In experiments on K2CdSnS4 (monoclinic), the band gap is 2.2 eV.
Q: What does HSEsol give for tetragonal potassium cadmium tin sulfide K2CdSnS4 (I-42m)?
A: The calculated band gap is 3.29 eV.

Task: estimate the rigid-ion Morse (force field) result for hexagonal ordered Mg0.5Zn0.5O (P-6m2) (under uniaxial strain of +1% in the [1-100] direction).
Answer: lowest zone-centre optic mode frequency (negative when imaginary) 218.5 cm^-1

Task: estimate the r2SCAN+rVV10 result for rhombohedral thallium iridium sulfide TlIrS2 (R-3m).
Answer: mass density 9.48 g/cm^3 and formation energy ΔE_cp relative to the most competing phases 37 meV per atom

Task: estimate the r2SCAN result for monoclinic cesium beryllium oxide Cs2Be2O3 (P21/c).
Answer: mass density 3.83 g/cm^3, formation energy ΔE_cp relative to the most competing phases 25 meV per atom and cohesive energy 4.75 eV/atom